1. RbNa$_2$P (space group R3m): DFT-HSE06 cell volume V (hexagonal axes) 390.9 Å³, number of atoms in the cell 12
2. Sr$_5$CaAs$_4$P$_2$ (space group Amm2): DFT-PBEsol cell volume V 682.4 Å³, number of formula units Z 2
3. TiSi2-type RuAl$_2$: r2SCAN+rVV10 cell volume (24 atoms) 328.1 Å³
4. Zn$_3$S$_2$Se (space group Cm): PET-MAD-S 1.6 (machine-learned potential) cell volume V (Z = 4) 495.5 Å³, volume per atom 20.64 Å³
5. CsCoO2 (space group Cmcm): DFT-r2SCAN unit-cell volume 353.8 Å³, number of atoms in the cell 16
6. β-lithium aluminide (space group Fd$\bar{3}$m): r2SCAN+D3 unit cell volume 248.6 Å³, number of atoms in the cell 16
7. RbGd2CuSe4 (space group Cmcm): DFT-PBE conventional cell volume 877.8 Å³, number of atoms in the cell 32
8. AlGaTe$_2$ (space group P4/mmm): AM05 unit cell volume (4 atoms) 97.04 Å³
9. CoPtPdNi (space group Cmmm): EAM (force field) unit cell volume 206.4 Å³, number of formula units Z 4, volume per atom 12.90 Å³
10. Nd3Tl (space group Pm-3m): DFT-r2SCAN unit-cell volume 123.1 Å³, number of atoms in the cell 4, volume per atom 30.78 Å³
11. In3PAs2 (space group I-4m2): DFT-PBEsol cell volume 327.3 Å³, number of formula units Z 2
12. La$_2$MgNiO$_6$ (space group R$\bar{3}$): r2SCAN+U unit cell volume (hexagonal axes, Z = 3) 342.0 Å³
13. HfTaNbIr (space group F-43m): SevenNet-l3i5 (machine-learned potential) cell volume V (Z = 4) 282.5 Å³
14. MnOs$_2$O$_6$ (space group P312): r2SCAN+U cell volume (9 atoms) 94.41 Å³
15. Ta$_3$W$_2$Cu (space group P4/mmm): vdW-DF-C09 unit-cell volume (6 atoms) 95.86 Å³
16. Mo (space group Im-3m): DFT-r2SCAN cell volume V (2 atoms) 31.25 Å³
17. AuCu$_4$Sn (space group F$\bar{4}$3m): MS1 unit cell volume (Z = 4) 331.0 Å³
18. KInAs (space group C2/m): DFT-PBEsol volume of the unit cell (Z = 4) 366.1 Å³
19. Lu$_2$BC$_2$ (space group I4/mmm): DFT-r2SCAN cell volume V (Z = 2) 133.8 Å³
20. LaIrPoO$_6$ (space group P312): DFT-PBEsol volume of the unit cell (9 atoms) 131.1 Å³
21. Ta$_2$NbP$_3$ (space group P$\bar{6}$): DFT-r2SCAN unit-cell volume (6 atoms) 107.5 Å³, volume per atom 17.92 Å³
22. Hf2Co3Al (space group P63/mmc): DFT-PBEsol unit-cell volume 164.1 Å³, number of formula units Z 2
23. Na$_6$GeSO$_8$ (space group I4$_1$/amd): MACE-MPA-0 (machine-learned potential) unit cell volume 981.3 Å³, number of atoms in the cell 64
24. aluminum vanadate (space group R$\bar{3}$): r2SCAN+rVV10 unit cell volume (hexagonal axes, 36 atoms) 421.9 Å³
25. Ru$_3$Al (space group Immm): DFT-PBEsol unit-cell volume 106.9 Å³, number of formula units Z 2
26. CrRu$_3$Pt$_2$ (space group Pm): DFT-PBEsol volume of the unit cell (Z = 1) 81.11 Å³
27. Lu$_3$AlO$_6$ (space group R$\bar{3}$): DFT-HSE06 volume of the conventional unit cell (hexagonal axes) 745.8 Å³, number of atoms in the cell 60
28. Ti$_2$Nb$_4$Mo$_8$AlAg (space group C2/m): DFT-r2SCAN volume of the conventional unit cell (Z = 2) 518.7 Å³, volume per atom 16.21 Å³
29. Zr$_4$Sc$_2$GaTe$_2$ (space group Amm2): PET-OMat-S (machine-learned potential) unit cell volume (18 atoms) 394.4 Å³, volume per atom 21.91 Å³
30. YNi$_2$Ir$_3$ (space group P6/mmm): DFT-r2SCAN unit cell volume (6 atoms) 93.60 Å³, volume per atom 15.60 Å³
31. CsGaSe$_2$ (space group C2): PET-OMAD-S (machine-learned potential) unit cell volume (Z = 4) 593.6 Å³
32. LaTiSbO$_6$ (space group P312): DFT-r2SCAN volume of the unit cell 122.7 Å³, number of atoms in the cell 9